DFT results

With Boltzmann equation in the hybrid HSE06, we obtain for ScMo2O6 [P21] (remark: without scattering by spins) a max-to-min anisotropy ratio of the phonon thermal conductivity at room temperature from HSE06 BTE calculations of 1.23, a smallest eigenvalue of κ_lat (HSE06, phonon BTE, T = 300 K) of 8.69 W/mK and a Tr(κ_ph)/3 at room temperature at the HSE06 level of 9.6 W/mK.